First-principles data

crystal; symmetry; method; result
La2Co3NiP4; P-4m2, no. 115; DFT (r2SCAN); magnetic moment 0.00 μB/formula unit
MgCdCuO3; P3m1, no. 156; PW91; magnetic moment per formula unit 0.00 μB